Calculated properties

HfZrWC in P-6m2, #187; DFT (PBE); conventional cell volume 132.1 Å³; number of formula units Z 2
alpha-cristobalite SiO2 in P4_32_12, #96; rigid-ion Morse (force field); conventional cell volume 159.4 Å³; number of formula units Z 4; volume per atom 13.28 Å³
Cd4MgZn3O8 in P1, #1; MACE-MPA-0 (machine-learned potential); conventional cell volume (16 atoms) 231.6 Å³
double perovskite Cs2CuBiCl6 in Fm-3m, #225; GAM; conventional cell volume 1245 Å³; number of formula units Z 4
face-centered cubic Ir; r2SCAN meta-GGA; conventional cell volume (4 atoms) 56.85 Å³
Ba4NiPt in P2/m, #10; r2SCAN meta-GGA; conventional cell volume (6 atoms) 268.5 Å³
Sr3Bi2O in Cmcm; r2SCAN+rVV10; conventional cell volume (24 atoms) 733.9 Å³
Sr2Mg4Pt2SnPb in Amm2; HSE03; conventional cell volume 505.6 Å³; number of atoms in the cell 20
Ba2CeTiO6 in P4/mmm; MACE-MPA-0 (machine-learned potential); conventional cell volume 153.5 Å³; number of formula units Z 1
Au6HgSn in R-3m, #166; DFT (PBEsol); conventional cell volume (hexagonal axes, Z = 3) 437.4 Å³
hcp Gd; rVV10; conventional cell volume 65.10 Å³; number of atoms in the cell 2
VOBr in Pmmn; rVV10; conventional cell volume 108.9 Å³; number of formula units Z 2
PbSi7 in R3m, #160; DFT (PBEsol); conventional cell volume (hexagonal axes, 24 atoms) 527.0 Å³
TiW2NbC4 in Pmm2; DFT (PBEsol); conventional cell volume (8 atoms) 84.91 Å³
CuGeAl2S5 in P3m1, #156; rev-vdW-DF2; conventional cell volume (9 atoms) 158.0 Å³
Cs2ZnCl2Br2 in I4/mmm, #139; r2SCAN meta-GGA; conventional cell volume (Z = 2) 467.3 Å³
Rb2KInF6 in Fm-3m; SevenNet-l3i5 (machine-learned potential); conventional cell volume 805.9 Å³; number of atoms in the cell 40; volume per atom 20.15 Å³
BaCoTe3 in Pnma, #62; r2SCAN meta-GGA; conventional cell volume (Z = 4) 591.4 Å³; volume per atom 29.57 Å³
LaGdO2 in R-3m, #166; r2SCAN meta-GGA; conventional cell volume (hexagonal axes) 191.3 Å³; number of atoms in the cell 12
β-W; GFN1-xTB (tight binding); conventional cell volume 141.7 Å³; number of atoms in the cell 8
Pd2AgSb in Fm-3m, #225; DFT (PBEsol); conventional cell volume 267.0 Å³; number of atoms in the cell 16; volume per atom 16.69 Å³
ScTaO4 in P21/c; r2SCAN+D3(BJ); conventional cell volume 141.5 Å³; number of formula units Z 2
KCaSb in P4/nmm; r2SCAN meta-GGA; conventional cell volume 234.5 Å³; number of atoms in the cell 6
Ru2TiGe in P6_3/mmc, #194; r2SCAN+rVV10; conventional cell volume (Z = 2) 120.4 Å³; volume per atom 15.05 Å³